DFT results

DFT-r2SCAN gives yttrium iridium aluminum germanide (Y₃IrAl₃Ge₂) (P6̄2m) a net magnetic moment of 0.00 μB/formula unit.
DFT-PBE gives MnCr₁₁AsP₆ (Pm) (remark: another spin order may be lower) a net moment of 10.77 μB/formula unit.
DFT-HSE06 predicts that indium tin telluride (In₂SnTe) (I4̄2d) has a magnetic moment of 0.00 μB/formula unit.
DFT-r2SCAN predicts that molybdenum ruthenium boride (Mo₂RuB₂) (Pnnm) has a magnetic moment of 0.00 μB/formula unit.
HISS gives iron chromium oxide (Fe₂Cr₃O₁₂) (P2₁/c) (remark: not the ground state) a magnetic moment of 10.00 μB per formula unit.
AM05 gives MoMn2Al (Fm-3m) a magnetic moment of 1.04 μB/formula unit.
r2SCAN+U predicts that TiFeBiPbO₆ (R3) has a magnetic moment of 0.00 μB/formula unit.
DFT-r2SCAN gives L12 MnPt3 (Pm-3m) a magnetic moment per formula unit of 4.58 μB.
r2SCAN+U gives silver manganese chloride (Ag₅Mn₂Cl₁₂) (C2/m) a total magnetic moment of 7.96 μB/formula unit.
DFT-r2SCAN predicts that alpha-magnesium orthogermanate has a total spin moment per formula unit of 0.00 μB.
r2SCAN+D3(BJ) predicts that tungsten molybdenum rhenium sulfide (W₂MoReS₈) (P6̄m2) (remark: another spin order may be lower) has a total magnetic moment per formula unit of 0.83 μB.
r2SCAN+U predicts that strontium copper molybdenum oxide (Sr₃Cu₂Mo₄O₁₆) (P4̄) has a total magnetic moment of 0.00 μB per formula unit.
r2SCAN+U predicts that indium vanadium oxide (InV₇O₁₈) (P1̄) (remark: the magnetic order is undecided) has a total spin moment of 2.00 μB per formula unit.
BLYP predicts that Fe₆Cu₃PdIr₂ intermetallic (P4/mmm) (remark: another spin order may be lower) has a net magnetic moment of 15.44 μB per formula unit.
DFT-r2SCAN gives Zr₂MnPd intermetallic (P4/mmm) a total magnetic moment of 1.8 μB per formula unit.
DFT-r2SCAN gives Rb3Ag (C2/m) a net magnetic moment per formula unit of 0.00 μB.